Pm-3m NbIr3 (111)/R-3m Pt3Te4 (0001) / r²SCAN+rVV10 / interfacial work of separation 1.89 J m-2 / closest atomic contact across the interface 2.59 angstrom / work function of NbIr3 minus that of Pt3Te4 0.686 eV
Sr(111) on Ti2N(111) (anti-rutile structure) / r²SCAN+rVV10 / interfacial work of separation 1.36 J m-2 / effective work of adhesion min(W_sep, 2γ_metal) 0.859 J m-2 / contact angle 0 degrees / interface spacing 2.67 angstrom
BN (0001) (layered boron nitride structure)/W (110) interface / r²SCAN+rVV10 (remark: this method failed its lab check) / interfacial work of separation 1.20 J m-2 / effective work of adhesion min(W_sep, 2γ_metal) 1.20 J m-2 / contact angle 134 degrees
Fm-3m Pb (100)/Fddd TiSi2 (010) / r²SCAN+rVV10 / interfacial work of separation 1.44 J m-2 / closest atomic contact across the interface 2.81 angstrom / work function of Pb minus that of TiSi2 -0.522 eV
I4/mcm Hf2Ge(211) on C2/m AlNbO4(001) / r²SCAN+rVV10 (remark: this method failed a lab check: work of separation) / interfacial work of separation 1.35 J m-2
W-terminated WC (0001) (tungsten carbide structure)/Ba (110) interface / r²SCAN+rVV10 / interfacial work of separation 1.94 J m-2 / effective work of adhesion min(W_sep, 2γ_metal) 0.80 J m-2 / contact angle 0 degrees / interface spacing 3.06 angstrom
P4/nmm WO3 (001)/Fd-3m Si (100) / r²SCAN+rVV10 / interfacial work of separation 2.52 J m-2 / closest atomic contact across the interface 1.68 angstrom / interface dipole Δ 1.25 eV
P21/m Ir4Si5 (001)/P-6m2 WC (10-11) / r²SCAN+rVV10 / interfacial work of separation 3.95 J m-2 / closest atomic contact across the interface 1.88 angstrom / work function of Ir4Si5 minus that of WC 0.0656 eV